{"formula": "Pd₃Te₂", "sg": "R32", "case": "(112̄0) surface plane, terminated by a half layer of Pd, with 2 Te beneath", "xc": "r²SCAN", "vacuum work function [eV]": 4.52}
{"formula": "Ge(100) contacted by NbGe₂", "xc": "r²SCAN", "interfacial energy per unit area (γ_int) [J/m²]": 1.09}
{"formula": "Ba₃Ti₂SnO₉", "sg": "P3̄m1", "xc": "PET-OMAD-S (machine-learned potential)", "lowest zone-centre optic mode frequency (negative when imaginary) [cm-1]": 75.17}
{"formula": "Y₃Co₂B₂N₃", "sg": "I4/mmm", "xc": "r²SCAN", "reflectivity at 450 nm [%]": 35, "reflectivity at 550 nm [%]": 36, "reflectivity at 633 nm [%]": 37, "reflectivity at 650 nm [%]": 37}
{"formula": "LaRu₂Al₃", "sg": "Cmcm", "xc": "r²SCAN", "interband contribution to ε_2 at 3 eV": 8.3, "interband contribution to ε_2 at 5 eV": 7.5}
{"formula": "pyrite iron disulfide", "sg": "Pa3̄", "xc": "r²SCAN+D3", "magnetic moment [μB per atom]": 0.00}
{"formula": "Y₄PdAl", "sg": "C2/c", "xc": "r²SCAN", "atomic volume [Å³/atom]": 27.4}
{"formula": "Ca₃Sc₂O₆", "sg": "I4/mmm", "case": "at 6 GPa", "xc": "G0W0+BSE", "binding energy E_bind of the lowest momentum-direct exciton [eV]": 0.724, "n(589 nm) with excitonic effects": 1.964}
{"formula": "spessartine (Mn₃Al₂Si₃O₁₂)", "expt.": "bulk modulus = 174.2 GPa (spessartine)", "xc": "r²SCAN+U", "K_0 [GPa]": 179}
{"formula": "Cs2O2", "sg": "Immm", "xc": "HSE06", "electronic dielectric constant": 2.84, "refr. index": 1.69, "Δn": 0.027, "below-bandgap Fresnel reflectance": 0.065, "electronic contribution to the polarizability [Å³ per formula unit]": 9.24}
{"formula": "Fe₃Co", "sg": "Cmcm", "case": "(110) surface plane, terminated by 2 Fe, with FeCo beneath", "xc": "r²SCAN", "sphere-integrated magnetic moment of the topmost iron atoms [Bohr magnetons]": 3.04, "sphere-integrated magnetic moment of the topmost cobalt atoms [Bohr magnetons]": 1.94}
{"formula": "La₃CdAlS₇", "sg": "P6₃", "xc": "r²SCAN", "n (E ⊥ c)": 2.519, "index of refraction for c-polarized light": 2.522}
{"formula": "BaLa₂In₂Se₇", "sg": "Pbam", "xc": "GGA-PBE", "formation energy from the elements [eV atom⁻¹]": -1.45}
{"formula": "delafossite EuCuO₂", "xc": "r²SCAN", "nearest-neighbour Cu–O distance [Å]": 1.79, "nearest-neighbour Eu–O distance [Å]": 2.35}
{"formula": "C₁₂H₆N₄O₂S", "sg": "P1̄", "xc": "r²SCAN+rVV10 shifted to the HSE06 gap", "refractive index at 589 nm in a direction 47° from the a axis": 1.64, "refractive index at 589 nm at 42° to the c axis": 2.20, "refractive index at 589 nm in a direction 43° from the a axis": 2.46}
{"formula": "monoclinic FeNbO4", "sg": "P2/c", "xc": "HSE06", "magnetic moment [μB per atom]": 0.00}
{"formula": "Tl₂ScNb₆Cl₁₈", "sg": "R3̄", "xc": "r²SCAN", "distance to the convex hull [meV per atom]": 3, "cohesive energy of the solid [eV atom⁻¹]": 4.21, "mass density [g/cm3]": 4.34, "DFT+SOC formation energy [eV atom⁻¹]": -1.602}
{"formula": "YRhPdSn", "sg": "F-43m", "xc": "r²SCAN", "ħω_p (intraband, unscreened) [eV]": 5.06, "energy of the lowest plasmon mode [eV]": 13.56, "plasmonic quality factor −ε_1/ε_2 at 633 nm": 0.17, "solar absorptivity of the opaque material [%]": 46, "visible light transmittance of a 10 nm film [%]": 39, "mean imaginary dielectric constant ε₂ due to interband transitions at wavelengths of 800 to 2500 nm": 19}
{"formula": "magnesium sulfide", "sg": "R3m", "case": "point defect V_{S}, site 3a at 0 0 0.31", "xc": "r²SCAN with HSE06 band edges", "charge-state transition level (2+/+) referenced to the VBM [eV]": 2.42, "charge-state transition level (2+/+) under the CBM [eV]": 2.12, "charge-state transition level (+/0) referenced to the VBM [eV]": 2.46, "charge-state transition level (+/0) under the CBM [eV]": 2.07, "charge-state transition level (0/-) referenced to the VBM [eV]": 4.48, "charge-state transition level (0/-) under the CBM [eV]": 0.05}
{"formula": "MgPtAl3", "sg": "P21/m", "xc": "r²SCAN", "K_0 [GPa]": 74}
{"formula": "TiO₂(110) [P4₂/mnm]/zircon-type HfSiO₄(100)", "xc": "r²SCAN+rVV10 with HSE06 band edges", "valence band offset E_v(film) − E_v(substrate) [eV]": 1.60, "conduction band offset E_c(film) − E_c(substrate) [eV]": -2.32}
{"formula": "Ag4RhF7", "sg": "C2/m", "xc": "HSE06", "calculated electronic band gap [eV]": 1.97}
{"formula": "baddeleyite-type hafnium oxide", "case": "Fᵢ-Sr_{Hf} complex", "xc": "HSE06", "remark": "Sr_Hf–F_i can rearrange into a lower defect; shallow levels aren't counted", "lowest stable charge state [e]": -3}
{"formula": "InGa3N3As", "sg": "Cm", "xc": "MACE-MPA-0 (machine-learned potential)", "remark": "without LO-TO splitting", "ω_max(Γ) [cm-1]": 480}